First-principles data

We ran PBEsol on In2AlNSb2 in P3m1 and found that its conventional cell volume (6 atoms) is 153.6 Å³. When CrB-type ScSi is calculated with r²SCAN, the unit-cell volume (Z = 4) is 145.0 Å³. When B1 YN is calculated with PET-OMAD-S (machine-learned potential), the volume of the unit cell (Z = 4) is 114.4 Å³. When Sc7Ni2Ga in Cmc21 is calculated with r²SCAN, the unit cell volume is 829.6 Å³ and the number of formula units Z is 4. When Ag3TaS3Te in R3m is calculated with PBEsol, the unit-cell volume (hexagonal axes) is 655.1 Å³, the number of atoms in the cell is 24 and the volume per atom is 27.29 Å³. We ran MACE-MPA-0 (machine-learned potential) on Ti2ZnN MAX phase and found that its cell volume (Z = 2) is 107.4 Å³. We ran SevenNet-0 (machine-learned potential) on SiGe in Cm and found that its unit-cell volume is 350.3 Å³ and its number of formula units Z is 8. When AlLa in Pm-3m is calculated with PBEsol, the conventional cell volume (2 atoms) is 52.82 Å³.